Computed values

Within PET-OMat-S+D3(BJ) (machine-learned potential), CsRb4CuSb2 [R-3m] is found to have a unit cell volume (hexagonal axes) of 947.5 Å³ and a number of atoms in the cell of 24.